DFT results

When double perovskite LiSm$_2$OsO$_6$ is calculated with r2SCAN, the Os-site m$_{spin}$ magnitude (incl. SOC, excl. 4f moments) is 1.31 μB.
We ran r2SCAN+rVV10 on K2Ho2PaS6 (space group C2/m) and found that its Pa-site m$_{spin}$ magnitude (incl. SOC, excl. 4f moments) is 0.87 μB and its total m$_s$ (with SOC, excl. 4f) is 0.95 μB per formula unit.